{"formula": "rhombohedral NdOF", "sg": "R-3m", "case": "holes", "xc": "r²SCAN + spin-orbit coupling", "Seebeck coefficient at 600 K (doping 1e+18 per cm³) [μV/K]": 770, "Seebeck coefficient at 600 K (doping 1e+19 per cm³) [μV/K]": 572, "Seebeck coefficient at 600 K (doping 1e+20 per cm³) [μV/K]": 373, "Seebeck coefficient at 600 K (doping 1e+21 per cm³) [μV/K]": 175}
{"formula": "GeSi2As3", "sg": "C2/m", "xc": "r²SCAN + spin-orbit coupling", "remark": "The undoped crystal's own electrons and holes change the coefficient by 10 μV/K or more up to 10¹⁸ per cm³ at 900 K, and the second set's often at heavier doping and lower temperature too. Those values hang on the gap, and on giving electrons and holes the same relaxation time. r2SCAN usually makes a gap too narrow. HSE06 gives these bands a gap of 1.24 eV", "undoped conductivity over relaxation time (best conducting, 600 K) [×10¹⁸ per Ω m s]": 0.0017, "undoped conductivity over relaxation time (best conducting, 900 K) [×10¹⁸ per Ω m s]": 0.053, "undoped conductivity over relaxation time (second, 600 K) [×10¹⁸ per Ω m s]": 0.0014, "undoped conductivity over relaxation time (second, 900 K) [×10¹⁸ per Ω m s]": 0.047, "undoped conductivity over relaxation time (third, 600 K) [×10¹⁸ per Ω m s]": 0.0010, "undoped conductivity over relaxation time (third, 900 K) [×10¹⁸ per Ω m s]": 0.032}
{"formula": "Tl2CdSiSe4", "sg": "I-42m", "xc": "HSE06", "calculated band gap [eV]": 1.3}
{"formula": "NiPdV2O8", "sg": "P-3m1", "xc": "r²SCAN+U", "magnetic moment [μB/atom]": 0.2}
{"formula": "Mn2B", "sg": "I4/mcm", "xc": "v2-sregTM", "density of states within about 0.4 eV of the Fermi level [states/eV per atom]": 0.968}
{"formula": "Rb3KCu2Sb2", "sg": "Pm", "xc": "r²SCAN+rVV10", "quadrupole coupling size (Cu) [MHz]": 44.5, "highest NQR line (Cu) [MHz]": 22.3}
{"formula": "CuNiCo4S8", "sg": "F-43m", "xc": "r2SCAN", "elastic constant (C11) [GPa]": 167, "elastic constant (C12) [GPa]": 80.6, "elastic constant (C44) [GPa]": 52.1}
{"formula": "Ca2Pd3Au3", "sg": "Pmmm", "xc": "r2SCAN", "formation energy [eV/atom]": -0.6}
{"formula": "bixbyite In2O3", "sg": "Ia-3", "case": "Ge on In's site next to Sn on In's site", "xc": "PBE0", "binding energy (positive if they attract) (Ge_In(+1) + Sn_In(+1) → Ge_In–Sn_In(+2)) [eV]": -0.42}
{"formula": "La3RhPt2Sn3", "sg": "P31m", "case": "neutral vacant tin site, 27-atom supercell, referenced to the pure elements", "xc": "r²SCAN+SOC", "remark": "doubtful: it includes the strain energy of another functional's geometry", "formation energy [eV]": 2.3}
{"formula": "RbPmSe2", "sg": "R-3m", "xc": "HSE06", "remark": "4f levels left out", "calculated band gap [eV]": 2.6}
{"formula": "K3RbSn2As4", "sg": "Cm", "xc": "MACE-MPA-0 (machine-learned potential)", "highest zone-centre vibration of the computed cell [cm⁻¹]": 210.7}